Computed values

Task: estimate the r²SCAN+U result for the Mn–Sb exchange defect in Ca2 Mn1 O6 Sb1 [P2_1/m, #11] (charge: 0).
Answer: formation energy of a close antisite pair 0.38 eV

Q: What does r²SCAN+U shifted to the HSE06 gap give for Mg1 O16 Ti8 [P1, #1]?
A: The long-wavelength index of refraction is 2.46, the electronic contribution to the dielectric constant is 6.07, the refractive index at a wavelength of 589 nm is 2.01, the zero-frequency electronic birefringence Δn(0) is 0.207, the birefringence at 589 nm is 0.261 and the direct absorption onset at α = 1 μm⁻¹ is 1.30 eV.

Q: What does PET-OMAD-S (machine-learned potential) give for Al3 As2 In1 Sb2 [R3m, #160] (under biaxial strain of +3% in the (0001) plane)?
A: The lowest q = 0 optical phonon frequency ν_opt (minus sign if imaginary) is 39.61 cm⁻¹.

Task: estimate the r2SCAN meta-GGA result for YAuGa [Pnma].
Answer: CIELAB lightness L* 75, CIELAB a* 1, b* 7 and CIELAB chroma C* 7

Q: What does r2SCAN meta-GGA give for CsBrF6 [R-3]?
A: The hull distance is 0.0 meV atom⁻¹, the cohesive energy is 2.50 eV/atom and the theoretical density is 3.78 g/cm^3.

Q: What does the study of a defect (r²SCAN, against HSE06's band edges) give for the Ag_Zn defect in N4 W1 Zn3 [Pmn2_1, #31]?
A: The mid-gap defect formation energy in the most favourable chemical-potential limit is 2.57 eV and the formation energy of the defect on its preferred site (Fermi level at midgap, most favourable chemical potentials) is 2.57 eV.

Q: What does r2SCAN meta-GGA give for Ni1 Pt7 Y6 [R-3, #148]?
A: The net magnetic moment μ is 0.00 μB/atom.

Task: estimate the r²SCAN with HSE06 band edges result for interstitial Mg in MgCdO2 [R-3m] (remark: further charges may be stable).
Answer: number of unpaired electrons (q = +2) 0.00 and number of unpaired electrons (q = +1) 1

Task: estimate the r2SCAN meta-GGA result for Hf2Fe2Si2C [C2/m].
Answer: mean atoms-in-molecules (AIM) basin volume for Hf 13.1 Å3, mean atoms-in-molecules (AIM) basin volume for Fe 12.0 Å3, mean atoms-in-molecules (AIM) basin volume for Si 15.6 Å3 and mean atoms-in-molecules (AIM) basin volume for C 11.2 Å3

Q: What does r2SCAN meta-GGA give for Cd1 Hg1 S1 Te1 [Pmm2, #25] (under biaxial strain of +1.6% in the (001) plane, other dimensions fixed) (remark: without LO-TO splitting)?
A: The ω_max(Γ) is 243 cm⁻¹.

Q: What does r2SCAN meta-GGA give for Al5 Au1 Sc6 [Cmmm, #65]?
A: The Sc 3d electron count per atom (filled states) is 1.9, the centre of gravity of the occupied Sc 3d states with respect to the Fermi energy is -1.96 eV, the Au 5d electron count per atom (filled states) is 9.6, the centre of gravity of the occupied Au 5d states with respect to the Fermi energy is -5.16 eV, the Al 3p electron count per atom (filled states) is 2.5 and the centre of gravity of the occupied Al 3p states with respect to the Fermi energy is -2.67 eV.

Q: What does HSE06 hybrid DFT give for MgHg2CdS4 [I-42m]?
A: The calculated energy gap is 1.73 eV.

Q: What does HSE06 hybrid DFT give for Cd1 S2 Zn1 [P3m1, #156]?
A: The electronic contribution to the dielectric constant is 5.14, the refraction index is 2.27, the n_max − n_min is 0.048, the optical reflectivity at photon energies below E_g is 0.150 and the electronic polarizability is 12.4 Å³ per formula unit.

Q: What does r²SCAN+U shifted to the HSE06 gap give for Ba4 Ni1 O12 Re2 [R-3m, #166]?
A: The refractive index perpendicular to the c axis at 589 nm is 2.41 and the refractive index along the c axis at 589 nm is 2.38.

Q: What does r²SCAN with independent particles and HSE06's gap give for C2 Ca1 N2 Se2 [C2/c, #15] (gap: HSE06, wavelength: 589, thickness: 500)?
A: The polarization-dependent absorption edge shift is 0.17 eV, the linear absorption coefficient at a wavelength of 589 nm is 0.00 per μm, the photovoltaic efficiency limit for an absorber thickness of 500 nm is 0.0 %, the electronic contribution to the relative permittivity at the independent-particle level is 4.11 and the Abbe's number is 19.1.

Q: What does r2SCAN meta-GGA give for FeB-type titanium monosilicide (sheared by +3.6% between the [001] and [100] axes)?
A: The mean nearest-neighbour (NN) spacing is 2.471 angstrom, the shortest Ti nearest-neighbour distance is 2.544 angstrom and the d_max from Ti to its first coordination shell is 2.799 angstrom.

Q: What does r2SCAN meta-GGA give for Al1 In3 La2 Zn4 [P-4m2, #115]?
A: The calculated energy gap is 0.00 eV.

Task: estimate the r²SCAN + SOC result for Ca1 Pd1 Te1 [P6_3/mmc, #194] (remark: The undoped crystal's own electrons and holes change the coefficient by 10 μV/K or more up to 10¹⁸ per cm³ at 300 K, up to 10¹⁹ at 600 K and up to 10²⁰ at 900 K, and the second set's often at heavier doping and lower temperature too. Those values hang on the gap, and on giving electrons and holes the same relaxation time. r2SCAN usually makes a gap too narrow. HSE06 gives these bands a gap of 0.14 eV).
Answer: intrinsic a-axis conductivity normalised by the relaxation time τ at room temperature 0.63 ×10¹⁸ per Ω m s, intrinsic a-axis conductivity normalised by the relaxation time τ at 600 K 2.4 ×10¹⁸ per Ω m s, intrinsic a-axis conductivity normalised by the relaxation time τ at 900 K 6.3 ×10¹⁸ per Ω m s, intrinsic σ/τ along c at room temperature 0.074 ×10¹⁸ per Ω m s, intrinsic σ/τ along c at 600 K 0.38 ×10¹⁸ per Ω m s and intrinsic σ/τ along c at 900 K 1.3 ×10¹⁸ per Ω m s

Q: What does r2SCAN meta-GGA give for Al6 Au1 La2 Si4 [R-3m, #166]?
A: The CIELAB lightness L* is 74, the CIELAB a* is 0.00, the b* is -1 and the CIELAB chroma C* is 1.

Task: estimate the r2SCAN meta-GGA result for Al4 Ga2 Zn5 [C2/m, #12].
Answer: Ga-site V_zz 2.54 ×10²¹ V/m², η_Q(Ga) 0.38, abs(C_Q) for Ga 10.5 MHz and highest Ga NQR frequency 5.37 MHz

Q: What does r²SCAN+U give for RbFeCl3 [C2/c]?
A: The b-axis hole mass m_h,b is 29 m₀.

Q: What does GGA-PBEsol give for SC16 gallium(III) arsenide ([001] axis strained uniaxially by +1%)?
A: The lowest q = 0 optical phonon frequency ν_opt (minus sign if imaginary) is 60.53 cm⁻¹.

Task: estimate the r2SCAN meta-GGA result for Bi1 Ga1 O9 Se3 [P2_12_12_1, #19].
Answer: average Bader charge of Bi 2.09 e, average Bader charge of Ga 2.07 e, average Bader charge of Se 2.11 e and average Bader charge of O -1.16 e

Task: estimate the r2SCAN meta-GGA result for Ba3Pd2 [R-3].
Answer: formation enthalpy -0.50 eV/atom

Q: What does r2SCAN meta-GGA give for Mn3Fe2 [R-3m]?
A: The compression modulus is 100 GPa.

Task: estimate the r²SCAN+U result for SrMgCr(PO4)2 [P-1] (at 600 K).
Answer: frequency at which the normalised accumulated lattice thermal conductivity for 100 nm crystallites reaches 50% 63 cm⁻¹ and frequency at which the normalised accumulated lattice thermal conductivity for 100 nm crystallites reaches 90% 380 cm⁻¹

Q: What does r2SCAN meta-GGA give for Ca1 Ga4 O7 [C2/c, #15] (T = 600 K)?
A: The frequency at which the normalised accumulated lattice thermal conductivity for 100 nm crystallites reaches 50% is 71 cm⁻¹ and the frequency at which the normalised accumulated lattice thermal conductivity for 100 nm crystallites reaches 90% is 230 cm⁻¹.

Q: What does r2SCAN meta-GGA give for Nb3P [I-4]?
A: The compression modulus is 205 GPa.

Q: What does GGA-PBEsol give for Mn2 O6 Zn1 [P-31m, #162]?
A: The transverse elastic wave velocity in the polycrystal is 3.698 km s⁻¹ and the elastic-constant Debye temperature T_D is 581.4 K.

Q: What does r2SCAN meta-GGA give for Ag2CdSiSe2S2 [Fmm2]?
A: The F_vib including zero-point energy at 50 K is 31 meV atom⁻¹, the F_vib including zero-point energy at 100 K is 24 meV atom⁻¹, the F_vib including zero-point energy at 200 K is 0.0 meV atom⁻¹, the F_vib including zero-point energy at 298 K is -35 meV atom⁻¹, the F_vib including zero-point energy at 600 K is -184 meV atom⁻¹ and the F_vib including zero-point energy at 1000 K is -441 meV atom⁻¹.

Task: estimate the r²SCAN+rVV10 result for Cu1 Pd2 Zn1 [P4mm, #99] (remark: doubtful: it relaxed to a cell whose proportions differ from the given one's by over 8%).
Answer: lowest q = 0 optical phonon frequency ν_opt (minus sign if imaginary) 128.6 cm⁻¹

Q: What does r²SCAN+rVV10 shifted to the HSE06 gap give for Br4 F2 Ir1 Rb2 [I4/mmm, #139]?
A: The calculated onset–gap separation (E_onset − E_gap) is 0.12 eV, the direct absorption onset at α = 10 μm⁻¹ is 1.82 eV, the absorption coefficient at 589 nm from direct transitions is 0.11 per μm and the photovoltaic efficiency limit of a 0.5 μm film from direct optical transitions is 9.5 %.